Simulation summary

1. Pb2OClF(001) (Cmme) on top of Al2O3(01-12) (R-3c): r²SCAN+rVV10 work of separation 1.04 J/m², shortest distance across 1.78 Å, interface dipole -0.493 eV
2. AgF6NiY in P-31c, trigonal: r²SCAN+U hole mass (in the ab plane) 29 m_e, hole mass (along c) 14 m_e
3. Na5RbTe3 in Cmcm, orthorhombic: r²SCAN+rVV10 nearest neighbours (Na–Te) 3.04 Å, nearest neighbours (Na–Na) 3.14 Å, nearest neighbours (Rb–Te) 3.77 Å
4. NaBO2 in I-42d: PET-MAD-S 1.6 (machine-learned potential) lowest optical phonon at the zone centre (negative if imaginary) 174.4 cm⁻¹
5. ordered ZrSiTe0.5Se0.5 in P4mm, tetragonal, under biaxial strain of +2% in the (110) plane, other dimensions fixed: DFT (PBEsol) lowest optical phonon at the zone centre (negative if imaginary) 85.60 cm⁻¹
6. AlLa6LuO2 in Pmma, orthorhombic: MACE-MPA-0 (machine-learned potential) elastic Debye temperature 245.5 K
7. AuS2Sc in R3m, rhombohedral: r2SCAN meta-GGA volume 21 Å³ per atom
8. AgF6KRb in Cm, monoclinic: HSE06 hybrid DFT calculated least direct gap 2.14 eV
9. PdSr2Zn5 in P2_1/m, monoclinic, Ni-for-Zn substitution (3-fold site), substituted fraction x = 1/20: optPBE-vdW (remark: doubtful: it includes the strain energy of another functional's geometry) substitution energy 0.5 eV
10. Fe2Ge3RhSc3 in Amm2, orthorhombic: r2SCAN meta-GGA density 6.44 g/cm³
11. dinickel boride in I4/mcm, tetragonal, biaxially strained by -1% in the (001) plane: r2SCAN meta-GGA strain normal to the (001) plane 0.940 %
12. bilayer Pd5AlI2: r²SCAN+rVV10 work of separation 0.391 J/m², shear stiffness 29.5 GPa/nm, gap between the layers' outermost nuclei 2.71 Å
13. HgSnF6 in P-1: r2SCAN meta-GGA volume 13 Å³ per atom
14. Br2IRbZn in P2_1/m, monoclinic: r²SCAN+rVV10 nearest neighbours (Zn–Br) 2.34 Å, nearest neighbours (Zn–I) 2.55 Å, nearest neighbours (Rb–Br) 3.47 Å
15. S6Sb3Sc in P2_1/m, monoclinic: r²SCAN+rVV10 (remark: without LO-TO splitting) highest zone-center phonon frequency 369 cm⁻¹
16. PaCoGeH in P-6m2: r2SCAN meta-GGA states at the Fermi level 0.34 per eV per atom